Computed values

non-crystalline SiN₁.₃₃₃, Sb-for-Si substitution (Sb_Si), site-averaged | DFT-r2SCAN (remark: the same calculation in HSE06 failed its lab check in oxides; a learned potential made the glass) | (+/0) donor level above the valence band: 0.92 eV | acceptor ionization energy (0/−): 0.95 eV | (+/−) transition level above the valence band: 0.94 eV